Simulation summary

Task: estimate the r2SCAN+rVV10 result for C10H11CrNO2 in P2_1/m, #11.
Answer: electron mass (at 5° from c) 1.4 m_e, electron mass (along b) 4.7 m_e and electron mass (at 5° from the normal to the bc plane) 16 m_e

Q: What does r2SCAN meta-GGA give for Zn6Ga8Sn in R-3?
A: The width of hyperbolic range is 0.00 eV and the mean interband ε2 from 800 to 2500 nm is 107.

Q: What does r2SCAN meta-GGA give for Sr2NiIrGa4 in Amm2, #38?
A: The formation energy is -0.5 eV/atom.

Task: estimate the r2SCAN+U result for AlWO4 in C2/m, #12.
Answer: theoretical least direct gap 2.11 eV, theoretical band gap with spin-orbit coupling 2.04 eV and theoretical least direct gap with spin-orbit coupling 2.05 eV

Task: estimate the r2SCAN with HSE06 band edges result for S on O's site in Sr4O(SeO3)Se2 in Pm (site 1b at 0.67 0.5 0.33, in the growth that favours it most) (remark: further charges may be stable).
Answer: formation energy with Fermi level at valence band top (charge +2) 2.24 eV, formation energy with Fermi level at valence band top (charge +1) 2.50 eV and formation energy with Fermi level at valence band top (charge 0) 3.34 eV

Task: estimate the r2SCAN meta-GGA result for zircon-type ytterbium orthoarsenate (at 300 K).
Answer: lattice thermal conductivity 9.1 W/(m K), isotopically pure lattice thermal conductivity 9.1 W/(m K), lattice thermal conductivity in 100 nm grains 5.9 W/(m K), lattice thermal diffusivity 3.8 mm²/s, isochoric heat capacity 2.42 MJ/(m³ K) and heat capacity weighted anharmonic linewidth percent of frequency 1.6

Task: estimate the r2SCAN meta-GGA result for TaNiPd2 in Pmmn, #59.
Answer: field gradient Vzz (Ta) 12.3 ×10²¹ V/m², field gradient's asymmetry (Ta) 0.26, quadrupole coupling size (Ta) 942 MHz, highest NQR line (Ta) 200 MHz, field gradient Vzz (Ni) 5.80 ×10²¹ V/m² and field gradient's asymmetry (Ni) 0.50

Q: What does r2SCAN meta-GGA give for MgIn2Sn in P4mm?
A: The permittivity at 633 nm (ε1) is -40 and the permittivity at 633 nm (ε2) is 22.

Q: What does a thermal average over PBEsol's bands (fitted to HSE06's, with spin-orbit coupling) give for Al2GeTe in I-42d, #122 (carriers: holes)?
A: The holes' conductivity mass on HSE06's bands is 0.452 mₑ.

Q: What does r2SCAN meta-GGA give for rorisite (calcium chlorofluoride) in P4/nmm, #129 (at 300 K)?
A: The median free path (heat carriers) is 4.8 nm, the median speed (heat carriers) is 2.9 km/s and the median lifetime (heat carriers) is 1.8 ps.

Task: estimate the DFT (PBEsol) result for NiCu in Pm-3m, #221 (on the lattice of PdCu).
Answer: magnetic moment 0.1 μB/atom

Task: estimate the r2SCAN meta-GGA result for ThSi2-type yttrium disilicide in I4_1/amd, #141 (-0.5% biaxial strain in the (110) plane).
Answer: density of states within about 0.2 eV of the Fermi level 0.407 states/eV per atom, energy relative to the unstrained cell 0.500 meV/atom and mean in-plane stress, positive in tension -0.872 GPa